| formula | symmetry | system | method | HSE06 conduction-band effective mass in the light-mass direction [mₑ] | maximum eigenvalue of the electron effective mass tensor at the HSE06 level [mₑ] | assured HSE06 electron DOS effective mass [mₑ] | electron Fermi-surface complexity factor calculated with the HSE06 hybrid functional | assured HSE06 conduction-band complexity factor | HSE06 minimum direct CB1–CB2 splitting near the CBM [eV] |
|---|---|---|---|---|---|---|---|---|---|
| SrSb2O4 | C2/m | carriers: electrons | hybrid DFT (HSE06) | 0.76 | 6.61 | 2.02 | 2.4 | 2.4 | 0.04 |